CaH2P2O7 [C2/c], Y on Ca's site
functional: r2SCAN with HSE06 band edges
remark: further charges may be stable
E(-1/+1) - E_VBM: 5.43 eV
E_CBM - E(-1/+1): 2.27 eV

orthorhombic ordered In0.25Al0.75P0.25As0.75 [Pmm2], P = 2 GPa
functional: r2SCAN meta-GGA
frequency of the lowest Γ-point optical mode (negative values denote imaginary frequencies): 60.19 cm^-1
average electronic part of the relative permittivity: 8.583
n_avg (long-wavelength limit, mean over directions): 2.930

HfNb2Fe9 [R-3m]
functional: r2SCAN meta-GGA
magnetisation μ_0M: 1.33 T
DOS spin polarization at E_F: 14 %

trigonal TaWMo4 [P-3m1]
functional: PET-OMat-S (machine-learned potential)
G_H: 106.2 GPa
E_VRH: 279.0 GPa
second-order elastic constant C11: 384.4 GPa
second-order elastic constant C12: 174.4 GPa
second-order elastic constant C13: 189.3 GPa
second-order elastic constant C33: 368.1 GPa

cubic ordered Ga0.25Al0.75As [P-43m], self-localized hole
functional: r2SCAN meta-GGA
remark: no self-trapped carrier was found
polaron self-trapping energy: 0.00 eV

hexagonal Y3Rh2IrSn3 [P-62m]
functional: r2SCAN meta-GGA
closest Ir–Sn contact distance: 2.76 angstrom
closest Rh–Sn contact distance: 2.79 angstrom
closest Y–Ir contact distance: 3.00 angstrom

YNi6Si4 [P-6m2], (10-10) surface, ending in half a plane of Y over Ni
functional: r2SCAN meta-GGA
WF: 3.51 eV

Bi_Ge at the NiGe(101)/Ge(111) interface, 1.79 × 10¹⁴ atoms per square centimeter
functional: r2SCAN meta-GGA
remark: an idealized interface; this method failed its lab check
total energy with the impurity replacing Ge in the interior of Ge minus that with it at the main interface site: 1.32 eV
E(Ge site, 6th atomic layer of Ge) − E(main interface site): 1.20 eV
energy change on moving the impurity from the main interface site to a substitutional site in the third atomic layer of Ge: 0.93 eV
energy with respect to the main interfacial site when replacing Ge in the first atomic layer of germanium: 0.56 eV
impurity energy on the Ge sublattice in the first atomic plane of NiGe, referenced to the principal interfacial site: 0.00 eV
substitutional impurity energy on the germanium site in the bulk region of NiGe, referenced to the principal interface site: 1.00 eV